Compound  Space group  Method  Remark  Result
CsCrSiO4  Pnma  r2SCAN  another spin order may be lower  magnetic moment 3.00 μB per formula unit
Mg4Se3S  R3m  r2SCAN  -  total magnetic moment 0.00 μB per formula unit
Ti2CoIr2CuGa2  P-4m2  r2SCAN  -  total magnetic moment 0.00 μB per formula unit
Sr2GeC3H2  R-3m  r2SCAN  -  magnetic moment 0.00 μB per formula unit
La3BiO2S4  P21/m  r²SCAN+rVV10  -  total spin moment 0.00 μB/formula unit
Pt2Au  P-3m1  r2SCAN  -  total spin moment 0.00 μB/formula unit
Ba2Ac2GeSe2S  Pmma  r2SCAN  -  total magnetic moment 0.00 μB/formula unit
Mn3Al  Fm-3m  r2SCAN  not the ground state; doubtful  net magnetic moment 6.26 μB per formula unit
Sb2TeSe2  R-3m  r²SCAN+rVV10  -  net magnetic moment 0.00 μB/formula unit
Ba3Sc2Cu6In2O5  Pmm2  r2SCAN  -  magnetic moment 0.00 μB per formula unit
BaCuCo2Cl8  P-1  r²SCAN+U+rVV10  -  total magnetic moment 5.00 μB per formula unit
Mg7NiO8  P4/mmm  PBEsol  other calculations of this phase find no net moment  magnetic moment 1.69 μB per formula unit